Calculated properties

We ran r2SCAN+U on NaNi2O4 [#11] and found that its atomic volume is 11.0 Å³ per atom.